| crystal | system | theory | result |
|---|---|---|---|
| 6H-Ba3ZnSb2O9(10-10) surface | terminated at a different atomic plane | r²SCAN | surface energy 1.18 J/m2 |
| α-NaVO3 | - | r²SCAN | electronic permittivity by r2SCAN 3.22 |